Calculated properties

1. Ag2 Nb1 O6 Ta1 [R3̄]: PBE unit cell volume (hexagonal axes) 372.6 Å³, number of atoms in the cell 30
2. C₂H₉N₄O₄Bi [Cc]: r²SCAN+rVV10 unit cell volume (Z = 4) 745.6 Å³
3. CrB3 [R-3m]: r²SCAN unit cell volume (hexagonal axes, Z = 6) 196.1 Å³
4. Hf3 Ni1 Pt1 Zr3 [R3]: PBEsol unit cell volume (hexagonal axes) 454.6 Å³, number of atoms in the cell 24
5. Ba1 Fe2 S3 [Cmcm]: PBE (remark: doubtful) unit cell volume 484.6 Å³, number of atoms in the cell 24
6. Ba2 F12 Sr1 Zn3 [R3̄m]: r²SCAN unit cell volume (hexagonal axes, 54 atoms) 784.6 Å³
7. NbAl3 [Pm-3m]: PBEsol unit cell volume 62.52 Å³, number of atoms in the cell 4
8. Ge7Sn [Cm]: GFN1-xTB (tight binding) unit cell volume 402.8 Å³, number of formula units Z 2, volume per atom 25.18 Å³
9. Ge2 Si1 Zr1 [P3m1]: PET-OMat-S (machine-learned potential) unit cell volume 100.4 Å³, number of formula units Z 1, volume per atom 25.11 Å³
10. Ni1 Ta1 [P4/nmm]: vdW-DF2 unit cell volume (4 atoms) 61.95 Å³, volume per atom 15.49 Å³
11. Hf1 N5 Nb1 Ti3 [Imm2]: PBEsol unit cell volume 200.4 Å³, number of formula units Z 2
12. As2 In2 Sr1 [P6₃/mmc]: PBE unit cell volume (10 atoms) 294.4 Å³
13. Ca1 O5 Pt1 Si1 [P1̄]: r²SCAN unit cell volume (16 atoms) 185.0 Å³
14. rock-salt MnO [Fm3̄m]: RPBE (remark: not the ground state) unit cell volume 93.11 Å³, number of atoms in the cell 8
15. Bi5 O15 Ta3 [Pnc2]: r²SCAN+rVV10 unit cell volume 644.9 Å³, number of atoms in the cell 46
16. Hf1 O8 Si2 Zr1 [P2]: r²SCAN unit cell volume 133.3 Å³, number of formula units Z 1, volume per atom 11.11 Å³